When La₄AuAsSe₂ (P2/m, no. 10) is calculated with r2SCAN+rVV10 (remark: metallic, and in good metals electrons carry most of the heat), the ratio of bulk modulus to shear modulus is 2.45, the compressional wave velocity is 3.90 km/s, the shear sound velocity is 2.00 km/s, the Debye velocity is 2.24 km/s, the Debye characteristic temperature is 218 K and the minimum lattice thermal conductivity is 0.47 W m⁻¹ K⁻¹. When Ni₁₁Si₅ (Pm3̄m, no. 221) is calculated with DFT-LDA (remark: doubtful: it includes the strain energy of another functional's geometry), the ΔEf is -0.48 eV atom⁻¹. We ran r2SCAN meta-GGA on Dy₄PdGa₁₂ (Im3̄m, no. 229) and found that its interband ε2 at 0.5 eV is 113, its interband ε2 at 0.75 eV is 72, its interband ε2 at 1 eV is 55, its interband ε2 at 1.25 eV is 47, its interband ε2 at 1.5 eV is 36 and its interband ε2 at 2 eV is 28. When Pb2(BO3)F (P63/m) is calculated with r2SCAN meta-GGA, the closest B–O contact distance is 1.38 Å, the closest Pb–O contact distance is 2.26 Å and the closest Pb–F contact distance is 2.48 Å. We ran mBEEF on Mn2Ge (P63/mmc) (-2% uniaxial strain along [0001]) and found that its DOS within ~0.2 eV of EF is 0.477 states/eV per atom, its spin polarization around the Fermi energy is -12.40 % and its max. atomic spin moment ms is 3.320 μ_B. When La₂PtN₂ (I4/mmm, no. 139) is calculated with r2SCAN meta-GGA, the ratio of bulk modulus to shear modulus is 2.25, the compressional wave velocity is 4.66 km/s, the shear sound velocity is 2.46 km/s, the Debye velocity is 2.75 km/s, the Debye characteristic temperature is 314 K and the minimum lattice thermal conductivity is 0.78 W m⁻¹ K⁻¹. When CsCrH₄ (C2/m, no. 12) is calculated with r2SCAN meta-GGA, the E above hull is 32 meV per atom, the cohesive energy per atom is 2.38 eV atom⁻¹ and the mass density is 3.37 g/cc. We ran r2SCAN meta-GGA on ReTc₂N (P6̄m2, no. 187) and found that its rhenium 5d density of states at the Fermi energy per eV per rhenium atom is 0.41, its technetium 4d density of states at the Fermi energy per eV per technetium atom is 0.61 and its nitrogen 2p density of states at the Fermi energy per eV per nitrogen atom is 0.11.